DFT results

| Formula | Space group | Theory | E(VB) − E(VB−1) [eV] |
|---|---|---|---|
| HNO3 | P2_1/c, monoclinic | r2SCAN+rVV10 | 0.00 |
| Li2GaBO4 | I-4, tetragonal | r2SCAN meta-GGA | 0.24 |
| Ga3PSe3 | Pmn2_1, orthorhombic | r2SCAN meta-GGA | 0.06 |
| LaScGeO5 | C2/c, monoclinic | r2SCAN meta-GGA | 0.02 |
| Ag2(NH3)4SO4 | P-42_1c, tetragonal | r2SCAN+rVV10 | 0.00 |
| Pb5SnS6 | C2/m, monoclinic | r2SCAN+rVV10 | 0.71 |
| Ca(BH4)2 | P4_2/m, tetragonal | r2SCAN meta-GGA | 0.43 |
| LiBa2IO6 | Fm-3m | r2SCAN meta-GGA | 0.00 |